* cubic Ba2 Bi1 Lu1 O6 (Fm-3m, cubic): DFT-r2SCAN volume of the conventional unit cell (Z = 4) 624.5 Å³, volume per atom 15.61 Å³
* monoclinic La1 Na1 S3 Tl2 (P2_1/m, monoclinic): r²SCAN+rVV10 volume of the conventional unit cell 395.2 Å³, number of formula units Z 2
* hexagonal Hg3 Pt2 Y3 (P-62m, hexagonal): SevenNet-0 (machine-learned potential) volume of the conventional unit cell (8 atoms) 188.3 Å³, volume per atom 23.53 Å³
* rhombohedral Ag1 Cl3 (R-3m, rhombohedral): rSCAN volume of the conventional unit cell (hexagonal axes) 312.7 Å³, number of atoms in the cell 12, volume per atom 26.06 Å³